Calculated properties

[EAM (force field)] WCuNi2 (space group I-4m2, no. 119), on the lattice of WPtNi2: lowest zone-center optical phonon frequency (negative if imaginary) = 113.9 cm-1
[r²SCAN] MoPt2Au (space group P4/mmm, no. 123), on the lattice of MoPt2Cu: lowest zone-center optical phonon frequency (negative if imaginary) = 103.4 cm-1
[PET-OMat-S (machine-learned potential)] C54 TiGe2 (space group Fddd), +2% biaxial strain in the (100) plane: lowest zone-center optical phonon frequency (negative if imaginary) = 96.31 cm-1
[PET-OMat-S (machine-learned potential)] Y4Ti4Ga3Ge (space group I4mm, no. 107), on the lattice of Y4Ti4Si3Ge: lowest zone-center optical phonon frequency (negative if imaginary) = 91.43 cm-1
[r²SCAN] tantalum(V) oxide (space group Pmmn, no. 59), -3% uniaxial strain along [010]: lowest zone-center optical phonon frequency (negative if imaginary) = 24.07 cm-1, isotropic average of the lattice thermal conductivity tensor at 300 K = 9.735 W m-1 K-1, orientation-averaged phonon thermal conductivity at 300 K for isotopically pure material = 9.741 W m-1 K-1 [measured: Ta2O5 (phase not stated): thermal conductivity 0.12 W/(m K) (cross-plane, 0.5-2.0 um sputtered film on silicon)]
[r²SCAN] B1 indium(III) phosphide, +1% biaxial strain in the (110) plane, other dimensions held: lowest zone-center optical phonon frequency (negative if imaginary) = 136.4 cm-1
[PBEsol] BaAuSn (space group P63/mmc, no. 194), -0.75% biaxial strain in the (11-20) plane: lowest zone-center optical phonon frequency (negative if imaginary) = 39.35 cm-1
[r²SCAN] Cs2ScAlTe4 (space group C2, no. 5), +1% biaxial strain in the (001) plane: lowest zone-center optical phonon frequency (negative if imaginary) = 22.10 cm-1, direction-averaged optical dielectric constant = 4.247, zero-frequency electronic refractive index (directional average) = 2.061
[PET-OMAD-S (machine-learned potential)] Hg4ZnSe2Te3 (space group Imm2), +3% shear strain between [001] and [010]: lowest zone-center optical phonon frequency (negative if imaginary) = 10.87 cm-1
[PET-OMat-S (machine-learned potential)] Pt3Al (space group Fm-3m), on the lattice of Cu3Al: lowest zone-center optical phonon frequency (negative if imaginary) = 167.8 cm-1
[PET-OMAD-S (machine-learned potential)] BaPtCu4 (space group P-6m2, no. 187): lowest zone-center optical phonon frequency (negative if imaginary) = 60.89 cm-1
[GFN1-xTB (tight binding)] In5P4Sb (space group Imm2), -3.6% biaxial strain in the (100) plane, other dimensions held: lowest zone-center optical phonon frequency (negative if imaginary) = -44.84 cm-1
[SevenNet-l3i5 (machine-learned potential)] CuCo (space group Pmma): lowest zone-center optical phonon frequency (negative if imaginary) = 91.47 cm-1
[HSE06+D3(BJ)] ZrTiS6 (space group Pm, no. 6): lowest zone-center optical phonon frequency (negative if imaginary) = 84.94 cm-1
[SevenNet-l3i5 (machine-learned potential)] InGdPtGe2 (space group I-4m2, no. 119): lowest zone-center optical phonon frequency (negative if imaginary) = 27.34 cm-1
[PBEsol] CaAl4As4Se (space group R3m): lowest zone-center optical phonon frequency (negative if imaginary) = -27.84 cm-1